Computed values

Q: What does PBEsol give for tetragonal Ba2BrClMgS2 in I4mm?
A: The conventional cell volume (Z = 2) is 386.9 Å³ and the volume per atom is 27.64 Å³.

Task: estimate the PBEsol result for monoclinic La4Ni3PtSi4 (lanthanum nickel platinum silicide) in C2.
Answer: unit-cell volume (24 atoms) 484.7 Å³

Q: What does r²SCAN give for La2VNiO6 in R-3 (remark: not the ground state)?
A: The unit cell volume (hexagonal axes, Z = 3) is 353.7 Å³ and the volume per atom is 11.79 Å³.

Task: estimate the PBEsol result for tetragonal Na4WO5 (sodium tungsten oxide) in I4.
Answer: volume of the unit cell 251.3 Å³ and number of formula units Z 2

Task: estimate the PBEsol result for hexagonal AlNSiTi in P6_3mc.
Answer: unit cell volume (Z = 2) 95.39 Å³

Task: estimate the N12 result for triclinic HfTa4Mo intermetallic in P-1.
Answer: cell volume 106.8 Å³ and number of formula units Z 1

Q: What does r²SCAN give for rhombohedral Cu17In2 intermetallic in R-3m?
A: The unit-cell volume (hexagonal axes, 57 atoms) is 737.6 Å³.

Q: What does r²SCAN give for tetragonal LaNi2P4 (lanthanum nickel phosphide) in I4/mmm?
A: The volume of the unit cell is 233.1 Å³, the number of atoms in the cell is 14 and the volume per atom is 16.65 Å³.